At the hybrid DFT (HSE06) level, GeSi11C12 (P-4m2) (carriers: electrons) shows a minimum vertical separation between the two lowest conduction bands near the CBM (HSE06, up to 5 eV) of 0.00 eV.

According to a photovoltaic cell's simulation (drift-diffusion, with HSE06's gap and AMSET on r2SCAN's bands), KSbO2 (C2/c) (light: 405, lifetime: 1, gap: HSE06, bands: semilocal) has a laser power converter efficiency at a wavelength of 405 nm of 23.2 %, an open-circuit voltage under 405 nm laser illumination of 2.20 V, a J_sc/P_in (405 nm laser) of 205 mA/W and a FF under 405 nm laser irradiation of 51 %.

At the r2SCAN+rVV10 level, Ba2UNpS6 (P21/c) shows a V_zz(Ba) of -4.45 ×10²¹ V/m², a Ba quadrupolar asymmetry parameter η_Q of 0.25, a magnitude of e²qQ/h at the Ba site of 25.4 MHz and a highest Ba NQR frequency of 12.8 MHz.

According to DFT (r2SCAN), PrRhGe3 (I4mm) has a V_zz(Rh) of -3.44 ×10²¹ V/m² and a Rh quadrupolar asymmetry parameter η_Q of 0.00.

At the DFT (r2SCAN) level, VRh6Ge (P4/mmm) shows an interband contribution to ε_2 at 3 eV of 20 and an interband contribution to ε_2 at 5 eV of 6.8.

According to r2SCAN+U, GaCrIrO6 (P42nm) has an Ir 5d PDOS per atom integrated over occupied states of 6.3, an Ir 5d-band center vs. VBM (occupied states) of -4.23 eV, an O 2p PDOS per atom integrated over occupied states of 4.8 and an O 2p-band center vs. VBM (occupied states) of -3.84 eV.

According to DFT (r2SCAN), the neutral point defect As_{i} in Al2PAs (P3m1) (64-atom cell, from the pure elements) has a formation energy of 3.79 eV.

At the HSE06 with spin–orbit coupling level, free carriers (electrons) in apatite calcium fluoride phosphate shows an absolute Seebeck coefficient S(T = 300 K) at doping level N = 1e+18 cm⁻³ of -408 μV K⁻¹, an absolute Seebeck coefficient S(T = 300 K) at doping level N = 1e+19 cm⁻³ of -216 μV K⁻¹ and an absolute Seebeck coefficient S(T = 300 K) at doping level N = 1e+20 cm⁻³ of -69 μV K⁻¹.

According to r2SCAN+U, Ba2ScUO6 (Fm-3m) has a V_zz(Ba) of 0.00 ×10²¹ V/m², a V_zz(Sc) of 0.00 ×10²¹ V/m², a V_zz(U) of 0.00 ×10²¹ V/m², a V_zz(O) of -0.65 ×10²¹ V/m², an O quadrupolar asymmetry parameter η_Q of 0.00 and a magnitude of e²qQ/h at the O site of 0.400 MHz.

According to r2SCAN+rVV10, Sr2CeNpS6 (P21/c) has a net magnetization of 0.30 Bohr magnetons per atom.

According to DFT (PBEsol), HfPt2Cu (I4/mmm) has a V/N of 15.2 Å3/atom.

At the hybrid DFT (HSE06) level, BiScWO6 (P-31c) shows a computed minimum vertical gap between the valence and conduction bands of 3.12 eV, a computed band gap in the presence of spin-orbit coupling of 2.22 eV and a computed E_g^dir (with SOC) of 2.66 eV.